Calculated properties

a-Ga0.8Sn0.2O1.6 on top of GaN was studied in dielectric-dependent PBE0 (remark: a learned potential made the glass), where its theoretical insulator band gap equals 4.153 eV.
a-Ta0.9In0.1O2.4 on top of GaN was studied in dielectric-dependent PBE0 (remark: a learned potential made the glass), where its theoretical insulator band gap equals 5.509 eV.
amorphous Sc0.6Hf0.4O1.46N0.16 on 4H-SiC was studied in dielectric-dependent PBE0 (remark: a learned potential made the glass), where its theoretical insulator band gap equals 5.12 eV.
Within dielectric-dependent PBE0, a-Si0.9Al0.1N1.3 on top of Ga2AsSb (remark: a learned potential made the glass; this method failed its lab check) is found to have a theoretical insulator band gap of 4.741 eV.